According to r2SCAN meta-GGA, ThNBr (space group P4/nmm) has a highest optical phonon frequency for q → 0 including the nonanalytic term of 634 cm⁻¹, a lowest IR-active phonon frequency of 70 cm⁻¹ and a zero-frequency birefringence of 2.17.